PBEsol predicts that cubic Al3 Au4 (Im-3m) has a total magnetic moment per formula unit of 0.00 μB.